Simulation summary

* Bi4Ta6Nb14O13 [P4/mmm]: r2SCAN magnetic moment 0.00 μB/formula unit
* U2Ni2Sn [P4/mbm]: r2SCAN total magnetic moment 0.00 μB/formula unit
* PaCBr [C2/m]: r2SCAN+rVV10 magnetic moment per formula unit 0.00 μB
* RuCo2Ni2 [C2/m]: HSE12s (remark: another spin order may be lower) total magnetic moment 8.24 μB per formula unit
* In4Ga2O9 [C2/m]: HSE06 total spin moment per formula unit 0.00 μB
* Li2Er8H8S9 [R3m]: r2SCAN (remark: 4f moments left out) net moment 0.00 μB/formula unit
* DyRh2Si2 [I4/mmm]: PBE (remark: 4f moments left out) total magnetic moment 0.00 μB per formula unit
* La2FeGaO6 [R-3]: r2SCANh (remark: not the ground state) magnetic moment 5.0 μB/formula unit
* Ni5Ag3 [Cmmm]: r2SCAN magnetic moment per formula unit 2.86 μB
* BaNi2SiO6 [P-1]: r2SCAN+U (remark: the magnetic order is undecided) total spin moment 1.5 μB/formula unit
* Ta2V3Ge [P63/mmc]: r2SCAN total magnetic moment 0.00 μB per formula unit
* CrMoO4 [C2/m]: r2SCAN total spin moment 0.00 μB per formula unit
* pyrochlore Tl2Ir2O7: r2SCAN total magnetic moment 2.00 μB/formula unit
* MnNiP [P-62m]: rev-vdW-DF2 (remark: other calculations of this phase find no net moment) magnetic moment per formula unit 2.29 μB
* RuRh2Co [P4/mmm]: PBEsol+SOC total magnetic moment 1.87 μB per formula unit
* C40 VSi2: r2SCAN (remark: the magnetic order is undecided) total spin moment 0.20 μB per formula unit